crystal & symmetry & method & result \\
\hline
protactinium pentoxide & #55 & DFT (r2SCAN) & conventional cell volume (14 atoms) 232.1 Å³; volume per atom 16.58 Å³ \\
Sr2RuPd3Ga4 & #115 & DFT (PBEsol) & unit cell volume 193.0 Å³; number of formula units Z 1 \\
delta′-niobium nitride & - & DFT (r2SCAN) & cell volume V (Z = 2) 42.61 Å³; volume per atom 10.65 Å³ \\
Rb2SF4Cl2 & #87 & DFT (PBEsol) & unit cell volume 433.2 Å³; number of atoms in the cell 18 \\
Tl2Ga2Se3S & C2/c & DFT (r2SCAN) & conventional cell volume 1773 Å³; number of formula units Z 8 \\
Mg2ZrTiO6 & P4/mmm & rigid-ion Morse (force field) & volume of the conventional unit cell 126.7 Å³; number of atoms in the cell 10 \\
ordered Cd0.75Zn0.25S0.25Se0.75 & #38 & BEEF-vdW & cell volume V (16 atoms) 445.6 Å³ \\
GeSi11 & #156 & DFT (PBE) & unit cell volume (12 atoms) 248.5 Å³; volume per atom 20.71 Å³ \\
CsCaAs & #129 & PET-OMAD-S (machine-learned potential) & cell volume V 214.3 Å³; number of atoms in the cell 6; volume per atom 35.71 Å³ \\
Ti5NbZn2 & #139 & DFT (r2SCAN) & cell volume V (Z = 2) 263.8 Å³ \\
ordered Zn0.5Hg0.5S0.25Se0.75 & #113 & SevenNet-0+D3(BJ) (machine-learned potential) & conventional cell volume 401.3 Å³; number of atoms in the cell 16 \\
Ti & Fm-3m & MACE-MPA-0 (machine-learned potential) & volume of the unit cell 69.56 Å³; number of atoms in the cell 4 \\
K2CeSb2S6 & #12 & r2SCAN+rVV10 & conventional cell volume 618.4 Å³; number of atoms in the cell 22 \\
carbon & #148 & PET-MAD-S 1.6 (machine-learned potential) & volume of the conventional unit cell (hexagonal axes, 24 atoms) 135.4 Å³ \\
Hf2PdSb3 & #115 & DFT (PBEsol) & volume of the unit cell 128.9 Å³; number of formula units Z 1 \\
Cu3Ga4AsSe6 & #146 & DFT (r2SCAN) & unit cell volume (hexagonal axes) 921.9 Å³; number of formula units Z 3 \\
Ru5RhPt2 & #156 & DFT (PBEsol) & volume of the unit cell (8 atoms) 110.4 Å³ \\
C15 ZrMo2 & #227 & RPBE & unit cell volume 448.1 Å³; number of formula units Z 8 \\
LiAgAl2S4 & #82 & DFT (PBEsol) & unit cell volume 321.7 Å³; number of atoms in the cell 16; volume per atom 20.10 Å³ \\
Hf3Sn & #194 & CHGNet 0.3.0 (machine-learned potential) & conventional cell volume (8 atoms) 174.6 Å³; volume per atom 21.83 Å³ \\
Sr6NiIn2 & #189 & DFT (PBEsol) & unit cell volume 319.6 Å³; number of atoms in the cell 9; volume per atom 35.51 Å³ \\
rock-salt germanium telluride & - & DFT (PBEsol) & unit cell volume (Z = 4) 205.0 Å³; volume per atom 25.62 Å³ \\
HfCrSi2C4 & P3m1 & SevenNet-0 (machine-learned potential) & unit cell volume 92.58 Å³; number of atoms in the cell 8; volume per atom 11.57 Å³ \\
Ta3Co & #121 & DFT (PBE) & conventional cell volume (32 atoms) 526.1 Å³ \\
B2 RuGa & - & LAK & volume of the conventional unit cell (Z = 1) 28.06 Å³ \\
Sn2Ge3Se2Te3 & #166 & DFT (PBEsol) & volume of the conventional unit cell (hexagonal axes) 777.2 Å³; number of formula units Z 3 \\
Li4Mg12Al4SiAs12 & I23 & hybrid DFT (HSE06) & unit cell volume (Z = 2) 1312 Å³ \\
laffittite (AgHgAsS3) & - & PET-MAD-S 1.6 (machine-learned potential) & cell volume V (24 atoms) 547.1 Å³; volume per atom 22.80 Å³ \\
La2AgCuSi2 & #187 & DFT (r2SCAN) & unit cell volume (6 atoms) 135.9 Å³; volume per atom 22.65 Å³ \\
lithium orthozirconate & #63 & MACE-MPA-0 (machine-learned potential) & unit-cell volume (Z = 4) 402.8 Å³ \\
BaSiSb2O8 & #12 & DFT (r2SCAN) & unit-cell volume 350.3 Å³; number of formula units Z 2 \\
Ga4P3As & #215 & vdW-DF3-opt2 & unit cell volume 168.7 Å³; number of formula units Z 1 \\